Computed values

Compound, Symmetry, Theory, Result
YNiB₂, Amm2, rev-vdW-DF2, unit cell volume 108.0 Å³; number of formula units Z 2
LuOF, P4/nmm, DFT-r2SCAN, conventional cell volume 78.90 Å³; number of atoms in the cell 6
ScNiGa₂, Cmcm, DFT-HSE06, unit cell volume (16 atoms) 246.6 Å³; volume per atom 15.41 Å³
Co4LiIn3, P4/mmm, DFT-PBEsol, unit cell volume 109.7 Å³; number of formula units Z 1
Y₁₂Cu₅In, Immm, revTPSS, cell volume V 909.0 Å³; number of formula units Z 2
AlBiSe, P2₁/m, HSE06+D3, cell volume V 182.3 Å³; number of atoms in the cell 6
EuTl₂, P6₃/mmc, PET-OMat-S (machine-learned potential), cell volume (6 atoms) 186.3 Å³
Rb₂BaZn₂S₄, C2/m, SevenNet-0 (machine-learned potential), unit cell volume 527.6 Å³; number of atoms in the cell 18